Computed values

PtSnSi in R-3m
functional: r2SCAN+rVV10
modulus of elasticity in shear: 27 GPa
elastic modulus (E): 73 GPa